{"formula": "VI3 (vanadium(III) iodide)", "sg": "P42/m, tetragonal", "xc": "r2SCAN+U+rVV10", "shear elastic modulus [GPa]": 7, "modulus of elasticity in tension [GPa]": 18}
{"formula": "Pt4VSi5", "sg": "P3m1, trigonal", "case": "+1.6% biaxial strain parallel to (0001)", "xc": "r2SCAN+SOC", "volume [Å³/atom]": 16.4}
{"formula": "SnS2", "sg": "I41/amd", "case": "Li substituting for Sn, 1 in 8", "xc": "r2SCAN+rVV10", "computed max. energy gap near E_F [eV]": 1.154, "computed ε(lowest unoccupied) − ε(highest occupied) [eV]": 0.000, "experiment": "undoped SnS2 (phase not stated): band gap 2.18 eV (bulk)"}
{"formula": "hexagonal InSc3", "sg": "P63/mmc, hexagonal", "xc": "PBEsol", "majority-spin plasma energy [eV]": 2.0, "density of states at the Fermi energy in the majority spin channel [per eV per atom]": 0.88, "EPC constant λ (majority spin)": 0.57, "majority-spin transport electron-phonon coupling constant": 0.58, "plasma frequency of the minority-spin carriers [eV]": 1.8, "density of states at the Fermi energy in the minority spin channel [per eV per atom]": 0.34}
{"formula": "GaRh2Y4", "sg": "R-3m, rhombohedral", "xc": "r2SCAN", "L* value": 72, "CIELAB a*": 0.00, "CIELAB yellow-blue coordinate b*": 6, "colour coordinate C* (CIELAB)": 6}
{"formula": "SnAl2ZnO6", "sg": "P21/c, monoclinic", "xc": "r2SCAN+rVV10", "calculated density [g/cm³]": 5.64, "energy relative to competing phases [meV per atom]": 75, "cohesion energy [eV per atom]": 5.55}
{"formula": "W2FrO6", "sg": "I41/amd, tetragonal", "xc": "r2SCAN+U", "magnetic moment per atom [μ_B/atom]": 0.11}
{"formula": "In3Ir2RhY3", "sg": "P-62m, hexagonal", "xc": "r2SCAN", "density of states at the Fermi level [per eV per atom]": 0.61}
{"formula": "WTa2Ba4O12", "sg": "R3m, rhombohedral", "xc": "r2SCAN", "NLO coefficient d_powder [pm/V]": 2.19, "maximum SHG coefficient d for parallel pump and harmonic polarizations [pm/V]": 3.16, "Miller's rule coefficient Δ [pm/V]": 0.054}
{"formula": "CaAgSe2O8", "sg": "C2/m, monoclinic", "xc": "r2SCAN", "volume [Å³/atom]": 14.8}
{"formula": "C10H28Cl2N2O2S2", "sg": "P-1", "xc": "r2SCAN+rVV10", "44 component of the elastic stiffness tensor in Voigt notation [GPa]": 5.6, "55 component of the elastic stiffness tensor in Voigt notation [GPa]": 8.2, "66 component of the elastic stiffness tensor in Voigt notation [GPa]": 6.0, "14 component of the elastic stiffness tensor in Voigt notation [GPa]": 0.2, "15 component of the elastic stiffness tensor in Voigt notation [GPa]": -4.0, "16 component of the elastic stiffness tensor in Voigt notation [GPa]": 0.0}
{"formula": "Sc4N2Se3", "sg": "C2/m, monoclinic", "xc": "r2SCAN", "single-axis rms displacement u_rms (Sc, 0 K) [Å]": 0.044, "single-axis rms displacement u_rms (N, 0 K) [Å]": 0.055, "single-axis rms displacement u_rms (Se, 0 K) [Å]": 0.043}
{"formula": "KBrCl2", "sg": "R-3m, rhombohedral", "xc": "vdW-DF-cx", "bulk modulus [GPa]": 14}
{"formula": "amorphous hafnium aluminum oxynitride (Al/(Hf+Al) = 0.41, N/(N+O) = 0.24)", "xc": "r2SCAN+rVV10", "remark": "a learned potential made the glass", "mass density (ρ) [g/cm³]": 7.582, "modulus of elasticity in tension [GPa]": 161.096, "mean coordination of the cations": 5.432, "average bond length [Å]": 2.026, "formation energy E_f [eV per atom]": -3.007}
{"formula": "InZn2AgS4", "sg": "I-42m, tetragonal", "case": "N substituting for S", "xc": "r2SCAN with HSE06 band edges", "trap level E_t − E_v (0/1−) [eV]": 0.64, "trap depth E_c − E_t (0/1−) [eV]": 1.53}
{"formula": "PbTiO4", "sg": "I41md, tetragonal", "xc": "PBEsol", "computed max. energy gap near E_F [eV]": 1.014, "computed ε(lowest unoccupied) − ε(highest occupied) [eV]": 1.014}
{"formula": "GeS2 (germanium disulphide)", "sg": "P21/c, monoclinic", "xc": "HSE12s", "computed band-gap energy [eV]": 3.75, "experiment": "GeS2 (amorphous): optical gap 3.2 eV (298 K, approximate)"}
{"formula": "Ag2Y", "sg": "Imma, orthorhombic", "xc": "r2SCAN", "avg. Bader charge (Y) [e]": 1.67, "avg. Bader charge (Ag) [e]": -0.84}
{"formula": "Pt2RhBa8", "sg": "C2/m, monoclinic", "xc": "r2SCAN+rVV10", "ΔH_f [eV per atom]": -0.35}
{"formula": "Y2HfZrAs4", "sg": "P2/m", "xc": "r2SCAN", "density of states at the Fermi level [per eV per atom]": 0.41}
{"formula": "GaPSeS3", "sg": "P1, triclinic", "xc": "r2SCAN shifted to the HSE06 gap", "static refractive index n(0)": 2.37, "optical dielectric constant": 5.62, "n(589 nm)": 2.49, "static electronic birefringence": 0.092, "birefringence Δn at 589 nm": 0.099, "ν_d": 16}
{"formula": "NaNb2O8As", "sg": "P21/c, monoclinic", "case": "(120)-oriented surface", "xc": "r2SCAN", "surface energy γ [J/m²]": 0.71}
{"formula": "La5B4N9", "sg": "Pbcm", "case": "electrons", "xc": "r2SCAN + SOC", "300 K Seebeck coefficient when doped to 1e+18 carriers per cubic centimeter [uV/K]": -594, "300 K Seebeck coefficient when doped to 1e+19 carriers per cubic centimeter [uV/K]": -397, "300 K Seebeck coefficient when doped to 1e+20 carriers per cubic centimeter [uV/K]": -208, "300 K Seebeck coefficient when doped to 1e+21 carriers per cubic centimeter [uV/K]": -50}
{"formula": "double perovskite barium indium niobate", "xc": "HSE06", "κ_ph at 300 K along the most thermally conductive direction, from the BTE at the HSE06 level [W/mK]": 4.92}
{"formula": "GaMg2AgO4", "sg": "I-42m, tetragonal", "case": "[001]–[100] shear strain: +3.38%", "xc": "r2SCAN+rVV10", "computed band-gap energy [eV]": 1.27}
{"formula": "BaMg2Ge2", "sg": "I4/mmm", "xc": "PBEsol", "basal-plane ρ_e-ph at 300 K [micro-ohm cm]": 60.05, "phonon resistivity ρ_ph parallel to c at T = 300 K [micro-ohm cm]": 50.01, "e-ph coupling constant": 0.333, "electronic MFP λ_e (T = 300 K) [nm]": 7.805}
{"formula": "RbMnGaF6", "sg": "P312", "xc": "r2SCAN+U", "volume [Å³/atom]": 16.9}
{"formula": "Fm-3m BaSe(100)/I-4 Cu2ZnSnS4(100) interface", "xc": "r2SCAN+rVV10 with HSE06 band edges", "VBM of BaSe relative to Cu2ZnSnS4 [eV]": -1.02, "CBM of BaSe relative to Cu2ZnSnS4 [eV]": 0.319}
{"formula": "AlInO2", "sg": "R-3m, rhombohedral", "xc": "r2SCAN", "shear elastic modulus [GPa]": 101, "modulus of elasticity in tension [GPa]": 253, "Poisson's ratio": 0.25, "calculated density [g/cm³]": 6.16, "bulk modulus [GPa]": 168, "universal anisotropy index A^U": 1.2}
{"formula": "CsCN5", "sg": "P21/c, monoclinic", "case": "(011)-oriented surface, N termination above CsN", "xc": "r2SCAN", "outward displacement of the outermost N atoms relative to the slab centre [Å]": 0.03}
{"formula": "Ag2PdY8", "sg": "C2/m, monoclinic", "xc": "r2SCAN", "density of states at the Fermi level [per eV per atom]": 0.85}
{"formula": "V2Pd6Au", "sg": "Fmmm", "xc": "r2SCAN", "magnetic moment per atom [μ_B/atom]": 0.00}